First-principles data

Compound	Symmetry	Theory	Result
Er2ZnS4	Pnma	r2SCAN	rms displacement at 298 K (Er, a) 0.093 Å; rms displacement at 298 K (Er, b) 0.090 Å; rms displacement at 298 K (Er, c) 0.096 Å; rms displacement at 298 K (Zn, a) 0.121 Å; rms displacement at 298 K (Zn, b) 0.120 Å; rms displacement at 298 K (Zn, c) 0.086 Å
CaAuAl	Pnma	r2SCAN	rms displacement at 298 K (Ca, a) 0.099 Å; rms displacement at 298 K (Ca, b) 0.096 Å; rms displacement at 298 K (Ca, c) 0.102 Å; rms displacement at 298 K (Au, a) 0.094 Å; rms displacement at 298 K (Au, b) 0.088 Å; rms displacement at 298 K (Au, c) 0.102 Å
BaVF<sub>7</sub>	P2<sub>1</sub>/m	r2SCAN	rms displacement at 298 K (F, a) 0.145 Å; rms displacement at 298 K (F, b) 0.164 Å; rms displacement at 298 K (F, c) 0.149 Å
LaNiIn<sub>4</sub>	Cmcm	r2SCAN	rms displacement at 298 K (In, a) 0.099 Å; rms displacement at 298 K (In, b) 0.097 Å; rms displacement at 298 K (In, c) 0.105 Å